Computed values

At the anisotropic Eliashberg theory in PBEsol level, NbCuSi in P4/nmm shows a critical temperature within the anisotropic Migdal–Eliashberg formalism of 0.0 K.
At the anisotropic Eliashberg theory in PBEsol level, V2RuN in P6_3/mmc shows a critical temperature within the anisotropic Migdal–Eliashberg formalism of 1.1 K.